Computed values

According to r2SCAN+rVV10, AgSnTe2 (R-3m) has an optical dielectric constant (real part, 633 nm) of 2.6 and an optical dielectric constant (imaginary part, 633 nm) of 13.

According to r2SCAN+rVV10 shifted to the HSE06 gap, Pt₃NiO₈ (R3̄m) has a long-wavelength refractive index of 2.83, an ε∞ of 7.98, a n(589 nm) of 3.41, a zero-frequency electronic birefringence Δn(0) of 0.787, an optical birefringence at 589 nm of 1.415 and a lowest photon energy with direct absorption coefficient α_dir ≥ 1 μm⁻¹ of 1.98 eV.

According to r²SCAN, Pd13Pt3 (Amm2) has an E_f of -0.02 eV atom⁻¹.

At the r²SCAN level, Li3MnV2S6 (C2/m) shows an E_f of -1.29 eV atom⁻¹.

According to r2SCAN+rVV10, Sb (0001) deposited on LaScO₃ (100) has a separation between the metal and substrate slabs of 2.59 Å.

At the HSE level, Tc₂SrBa₃N₆ (P3̄m1) shows a calculated band-gap energy of 2.52 eV.

At the r2SCAN+U level, Mn₆O₅F₇ (P1) shows an average atomic basin volume of manganese from Bader analysis of 8.4 Å3, an average atomic basin volume of oxygen from Bader analysis of 13.5 Å3 and an average atomic basin volume of fluorine from Bader analysis of 12.5 Å3.

At the r²SCAN level, a Sc₂SeS₂(013) slab (Fddd) shows a surface formation energy of 0.52 J m⁻².

At the r2SCAN+U level, AlGaNiO₄ (Imma) (evaluated at temperature T = 300 K) shows a κL along a of 38 W m⁻¹ K⁻¹, a κL,b of 40 W m⁻¹ K⁻¹ and a phonon thermal conductivity parallel to c of 40 W m⁻¹ K⁻¹.

According to GGA-PBEsol, InAg₃Sb₂ (I4/mmm) has a lowest Γ-point phonon frequency excluding acoustic modes (imaginary reported as negative) of -41.77 cm-1.

At the r²SCAN level, Al₃Ir₂NiZr₂Hf (Amm2) shows an average interband dielectric loss factor ε″ over the 800–2500 nm band of 31.

At the r²SCAN level, YCr6Si6 (Amm2) shows an elastic stiffness C11 of 352 GPa, an elastic stiffness C12 of 26.2 GPa, an elastic stiffness C13 of 29.2 GPa, an elastic stiffness C22 of 173 GPa, an elastic stiffness C23 of 1.6 GPa and an elastic stiffness C33 of 208 GPa.

At the r2SCAN+rVV10 with HSE06 band edges level, cubic PrN (100)/cubic Ho₂O₃ (100) (remark: 4f levels left out) shows a band offset VBM(PrN) − VBM(Ho₂O₃) of 2.10 eV and a band offset CBM(PrN) − CBM(Ho₂O₃) of -3.02 eV.

According to r²SCAN, Ga₆ZnPb₅S₁₅ (Ama2) has an occupied Ga 4s band center relative to the valence band maximum of -7.54 eV, a 4p orbital population per Ga atom (occupied states) of 1.7, a 3p orbital population per S atom (occupied states) of 4.7 and an occupied S 3p band center relative to the valence band maximum of -2.10 eV.

According to RPBE, ReMo₅SbTe₇ (P1) (slab: large) has a RPBE adsorption energy of H of -0.27 eV, a RPBE adsorption energy of Cl of -0.89 eV and a DFT-RPBE ΔΔE_ads(H − Cl) of 0.62 eV.

At the r²SCAN level, Sr3Cu2Zn2As4 (P-3m1) shows an E_f of -0.89 eV atom⁻¹.